Calculated properties

B1 Ir6 Sc1 Y1 in F$\bar{4}$3m / r2SCAN+rVV10 (remark: doubtful: it includes the strain energy of another functional's geometry) / mixing energy relative to Sc$_{2}$Ir$_{6}$B and Y$_{2}$Ir$_{6}$B in the Fm$\bar{3}$m structure 11.61 meV atom⁻¹